Calculated properties

r²SCAN+U, with Eu²⁺ and U = 5 eV gives SrEuPI (C2/m) a r2SCAN+U energy of the lowest unoccupied 4f state of 9.8 eV and an energy position of the topmost occupied 4f state from r²SCAN+U of -0.5 eV.